With DFT-r2SCAN, we obtain for WZnBa2O6 in Fm-3m a cell volume V of 537.2 Å³, a number of atoms in the cell of 40 and a volume per atom of 13.43 Å³.
Calculations on IrCdSr3O6 in R-3c with DFT (LDA) yield a volume of the conventional unit cell (hexagonal axes, Z = 6) of 887.8 Å³ and a volume per atom of 13.45 Å³.
With PET-OMat-S (machine-learned potential), we obtain for WC-type HfS in P-6m2 a unit cell volume (Z = 1) of 34.27 Å³.
With PET-OMAD-S (machine-learned potential), we obtain for LaYN2 in P-1 a unit cell volume (16 atoms) of 261.1 Å³.
With r2SCAN+rVV10, we obtain for NH4TlGe2Cl6 in P21 a volume of the unit cell (Z = 2) of 577.1 Å³.
With DFT-r2SCAN, we obtain for Mg4Y3Ca in P4/mmm a conventional cell volume (8 atoms) of 228.2 Å³ and a volume per atom of 28.52 Å³.
Calculations on Cr2OSCl2 in Pmm2 with rev-vdW-DF2 yield a volume of the unit cell of 108.9 Å³, a number of formula units Z of 1 and a volume per atom of 18.14 Å³.
Calculations on Zn3BeSe4 in I-42m with PET-OMat-S+D3(BJ) (machine-learned potential) yield a unit-cell volume of 336.1 Å³, a number of atoms in the cell of 16 and a volume per atom of 21.01 Å³.
Calculations on InPdPt in C2/m with DFT-PBEsol yield a unit cell volume (12 atoms) of 195.4 Å³.
Calculations on WIrO5 in P21 with r2SCAN+rVV10 yield a volume of the conventional unit cell (28 atoms) of 313.3 Å³.
Calculations on fcc Sr with r2SCAN+D4 yield a unit cell volume (4 atoms) of 224.9 Å³ and a volume per atom of 56.23 Å³.
With r2SCAN+rVV10, we obtain for NiK2O2 in Immm a unit-cell volume (Z = 2) of 143.5 Å³.
Calculations on SrPdGe3 in I4mm with DFT-r2SCAN yield a unit cell volume (10 atoms) of 206.5 Å³ and a volume per atom of 20.65 Å³.
Calculations on RhNiF6 in P312 with DFT-r2SCAN yield a conventional cell volume (8 atoms) of 90.26 Å³.
With PET-OMAD-S (machine-learned potential), we obtain for PbGaPt6 in P4/mmm a unit cell volume (8 atoms) of 126.4 Å³.
With DFT-r2SCAN, we obtain for zinc-blende BeSe in F-43m a unit cell volume of 138.2 Å³ and a number of formula units Z of 4.
Calculations on Si4CSn3 in R3m with SevenNet-0 (machine-learned potential) yield a volume of the unit cell (hexagonal axes) of 552.6 Å³ and a number of formula units Z of 3.
Calculations on Cu3TlTe3 in Cmcm with DFT-r2SCAN yield a unit cell volume of 755.2 Å³, a number of atoms in the cell of 28 and a volume per atom of 26.97 Å³.
With DFT-r2SCAN, we obtain for Cd2CuC10N4O8H14Cl4 in P-1 a conventional cell volume of 536.0 Å³ and a number of formula units Z of 1.
With SG4, we obtain for Rb2PdTe2 in Immm a unit cell volume of 344.1 Å³ and a number of atoms in the cell of 10.
With PET-MAD-S 1.6 (machine-learned potential), we obtain for AlAgBaF6 in P312 a volume of the unit cell (9 atoms) of 146.4 Å³.
Calculations on MnMo2W in Imm2 with optPBE-vdW yield a volume of the conventional unit cell (8 atoms) of 118.3 Å³.
Calculations on Sc4CSe2S in Cmmm with DFT-PBEsol yield a cell volume of 277.7 Å³ and a number of atoms in the cell of 16.
With DFT-PBEsol, we obtain for ordered In0.2Al0.8P0.6As0.4 in Imm2 a unit cell volume of 446.6 Å³ and a number of atoms in the cell of 20.